Q: What does DFT-r2SCAN give for Mg4Ir2GeSi (space group P-6m2)?
A: The formation energy is -0.58 eV per atom.

Task: estimate the r²SCANh result for CsCl-type NiAl.
Answer: formation energy -0.71 eV per atom
Experiment gives it a formation enthalpy of -118 kJ/mol.